When hexagonal diamond Si (space group P63/mmc) is calculated with DFT-PBEsol, the frequency of the lowest Γ-point optical mode (negative values denote imaginary frequencies) is 93.74 cm^-1, the κl,avg (300 K) is 102.0 W/(m K), the phonon thermal conductivity κph in the plane normal to c at 300 K is 105.2 W/(m K), the κL along the c axis at 300 K is 95.53 W/(m K) and the mean κ_lat of the monoisotopic crystal at T = 300 K is 106.9 W/(m K). When Si (Fd-3m) is measured, the thermal conductivity is 1.57 W/(cm K) (rounded guide value) and the thermal conductivity is 145 W/(m K). When Si (diamond, Fd-3m) is measured, the thermal conductivity is 1.5 W/(cm K).
We ran HSE12s on MgBeGe2As4 (space group I-4) and found that its theoretical energy band gap is 1.31 eV.
When Cs₃La₂DySe₆ (space group C2/m, No. 12) is calculated with r2SCAN+rVV10, the electron effective mass m* is 0.54 m_e.
When BaSrFeO₄ (space group Cmcm, No. 63) is calculated with r2SCAN+U, the average volume of barium atoms by Bader partitioning is 22.0 Å^3, the average volume of strontium atoms by Bader partitioning is 16.8 Å^3, the average volume of iron atoms by Bader partitioning is 6.9 Å^3 and the average volume of oxygen atoms by Bader partitioning is 13.3 Å^3.
We ran PET-OMat-S (machine-learned potential) on CrNi (space group P4/mmm, No. 123) and found that its formation enthalpy is 0.04 eV/atom.
We ran DFT (r2SCAN) on 4H-silicon carbide (space group P6₃mc, No. 186) and found that its mean linear thermal expansivity at 100 K is 0.2 ppm/°C, its mean linear thermal expansivity at 200 K is 1.2 ppm/°C, its mean linear thermal expansivity at 300 K is 2.5 ppm/°C, its mean linear thermal expansivity at 400 K is 3.4 ppm/°C, its mean linear thermal expansivity at 500 K is 4.0 ppm/°C and its mean linear thermal expansivity at 700 K is 4.6 ppm/°C. Experiment gives it a linear thermal expansion coefficient of 4 10⁻⁶/K (4H).
We ran DFT (r2SCAN) on Sc3Mg3Pt2Au (space group P-62m) and found that its theoretical energy band gap is 0.00 eV.
We ran DFT (r2SCAN) on Fe3CuSb12 (space group R-3) and found that its DOS at EF with SOC is 0.02 per eV per atom.
We ran DFT (r2SCAN) on Sc₃Se₂S (space group Immm, No. 71) (-1% [001] uniaxial strain) and found that its maximum first-shell Se–neighbour separation r_max is 2.827 Å and its mean transverse strain ε_trans is 0.307 %.
We ran DFT (r2SCAN) on YCu₂Al₃ (space group P6/mmm, No. 191) ([0001], [11-20] shear strain component = +1.5%) and found that its frequency of the lowest Γ-point optical mode (negative values denote imaginary frequencies) is 125.7 cm^-1.
We ran DFT (r2SCAN) on Rh₂Al₅ (space group P6₃/mmc, No. 194) and found that its single-crystal elastic constant C11 is 245 GPa, its single-crystal elastic constant C12 is 92.9 GPa, its single-crystal elastic constant C13 is 78.8 GPa, its single-crystal elastic constant C33 is 287 GPa and its single-crystal elastic constant C44 is 88.1 GPa.
When antisite Al on the As sublattice (AlAs) in WZ aluminum arsenide is calculated with r2SCAN with HSE06 band edges, the free-to-bound emission linewidth at 300 K (electron capture in charge state 0) is 0.28 eV.